Simulation summary

Within r2SCAN, RbC9 in P63/mmc is found to have a unit cell volume of 538.4 Å³ and a number of atoms in the cell of 40.

TlCu4Mg8Al3Se16 in P-4m2 was studied in r²SCANh, where its unit-cell volume equals 779.2 Å³, its number of atoms in the cell equals 32 and its volume per atom equals 24.35 Å³.

In5P3As2 in R3m was studied in PET-OMat-S (machine-learned potential), where its conventional cell volume (hexagonal axes) equals 831.2 Å³ and its number of formula units Z equals 3.

Within PET-OMat-S (machine-learned potential), YAu2As2 in P-3m1 is found to have a volume of the conventional unit cell of 110.0 Å³, a number of atoms in the cell of 5 and a volume per atom of 21.99 Å³.

Within r²SCAN+rVV10, Ni7PdGa16S32 in C2/m is found to have a unit-cell volume (112 atoms) of 2186 Å³ and a volume per atom of 19.52 Å³.

Within r2SCAN, LuRhPtSi in Cmcm is found to have a cell volume of 279.4 Å³ and a number of atoms in the cell of 16.

scheelite GdAsO4 was studied in PBEsol, where its unit cell volume (24 atoms) equals 285.9 Å³ and its volume per atom equals 11.91 Å³.

In6Te2Se7 in P31m was studied in PBE, where its cell volume V equals 477.8 Å³ and its number of formula units Z equals 1.

Within r2SCAN, Sr2Cu3Co2N3 in Cmcm is found to have a unit cell volume (Z = 4) of 582.4 Å³.

defect chalcopyrite CdAl2Te4 was studied in r2SCAN, where its unit cell volume (Z = 2) equals 462.8 Å³.

SnSi4Ge5 in R3m was studied in GFN1-xTB (tight binding), where its conventional cell volume (hexagonal axes, 30 atoms) equals 720.4 Å³ and its volume per atom equals 24.01 Å³.

Within MACE-MPA-0 (machine-learned potential), Zr2TeSe3 in Cm is found to have a unit cell volume of 273.8 Å³, a number of formula units Z of 2 and a volume per atom of 22.82 Å³.

Within RPBE, ordered Mg0.5Cd0.5S in R3m is found to have a volume of the conventional unit cell (hexagonal axes, 12 atoms) of 308.2 Å³.

Li4TaNb3O12 in R3 was studied in SevenNet-l3i5+D3(BJ) (machine-learned potential), where its volume of the unit cell (hexagonal axes) equals 643.8 Å³, its number of atoms in the cell equals 60 and its volume per atom equals 10.73 Å³.

Within HSE06, MgNa2SnS4 in P-42m is found to have a unit cell volume of 208.0 Å³ and a number of atoms in the cell of 8.

Within PET-MAD-S 1.6 (machine-learned potential), Ga5PAs2Sb2 in Imm2 is found to have a unit cell volume of 490.7 Å³ and a number of formula units Z of 2.

Within r2SCAN, face-centered cubic Ac is found to have a unit cell volume (4 atoms) of 184.5 Å³.

Li2TaSbO6 in R-3 was studied in PBEsol, where its conventional cell volume (hexagonal axes) equals 314.5 Å³ and its number of formula units Z equals 3.

Li7BiO6 in R3 was studied in r2SCAN, where its cell volume V (hexagonal axes, Z = 3) equals 409.0 Å³.

MgCd2HgSe4 in P3m1 was studied in HSE06, where its unit-cell volume equals 227.8 Å³ and its number of formula units Z equals 1.

Within PET-OMAD-S (machine-learned potential), GaN in P4_2/mnm is found to have a conventional cell volume of 95.30 Å³ and a number of atoms in the cell of 8.

Within r2SCAN, LuPtF7 in P2_1/c is found to have a cell volume (Z = 4) of 485.6 Å³.

Within PBE, InAlN2 in P3m1 is found to have a cell volume of 53.01 Å³ and a number of formula units Z of 1.

Within PBEsol, HfZrCS in R3m is found to have a unit cell volume (hexagonal axes) of 176.9 Å³, a number of formula units Z of 3 and a volume per atom of 14.74 Å³.